Simulation summary

[DFT (r2SCAN)] AgAs3 (R-3m): unit cell volume (hexagonal axes) = 235.7 Å³, number of formula units Z = 3
[MACE-MPA-0 (machine-learned potential)] MoCoGa (F-43m): unit cell volume = 180.4 Å³, number of atoms in the cell = 12, volume per atom = 15.04 Å³